Simulation summary

r2SCAN + spin-orbit coupling run on Sr5Nb4O15 (P-3m1), holes finished: 900 K Seebeck coefficient when doped to 1e+18 carriers per cubic centimeter = 829 μV/K, 900 K Seebeck coefficient when doped to 1e+19 carriers per cubic centimeter = 630 μV/K, 900 K Seebeck coefficient when doped to 1e+20 carriers per cubic centimeter = 432 μV/K, 900 K Seebeck coefficient when doped to 1e+21 carriers per cubic centimeter = 236 μV/K